Calculated properties

Within the study of a defect (r2SCAN, along one configuration coordinate), Sc on Hf's site in monoclinic HfO2 (P21/c) is found to have a Huang-Rhys factor of the defect of 21.3 and an acceptor-related photoluminescence bandwidth (room temperature) of 0.633 eV.